First-principles data

orthorhombic Cu1 Ga1 S1 Se1 [I2$_1$2$_1$2$_1$], valence-band holes by r²SCAN + spin-orbit coupling (remark: The undoped crystal's own electrons and holes change the coefficient by 10 μV/K or more up to 10¹⁸ per cm³ at 900 K, and the second set's often at heavier doping and lower temperature too. Those values hang on the gap, and on giving electrons and holes the same relaxation time. r2SCAN usually makes a gap too narrow. HSE06 gives these bands a gap of 1.72 eV) -> maximum S²σ/τ at 300 K for abs(S) ≥ 100 μV/K 13 ×10¹⁰ W/(m K² s)
orthorhombic ordered Rb$_{0.25}$K$_{0.5}$Na$_{0.25}$Br [Cmcm] by r²SCAN+rVV10 -> E$_{hull}$ 56 meV/atom, cohesive energy (E$_{coh}$) 3.10 eV/atom, D$_{calc}$ 2.95 g cm⁻³
BaMnPoO6 [P312] by r2SCAN -> calculated E$_g$ (direct) 1.82 eV, calculated energy gap including spin-orbit interaction 1.72 eV
C6H6LiNO4 [P21/c] by r²SCAN+rVV10 -> bulk/shear modulus ratio 2.87, longitudinal speed of sound 4.76 km s⁻¹, speed of sound (transverse waves) 2.32 km s⁻¹, average acoustic velocity 2.61 km s⁻¹, Debye temperature 370 K, κ$_{ph}$,min 1.2 W/m·K